formula; symmetry; method; ΔH_f [eV atom⁻¹]
half-Heusler HfPdSn; -; DFT-PBE; -0.70
ZrPO3N; Ima2; r2SCAN+rVV10; -2.65
ordered Mg0.25Cd0.75CO3; R-3; DFT (r2SCAN); -1.69
LaMgZn; P-62m; DFT-PBEsol; -0.24